DFT results

compound & space group & method & volume per atom [A^3/atom] \\
\hline
ZnAl₄As₄Se & R3m & DFT-r2SCAN & 22.9 \\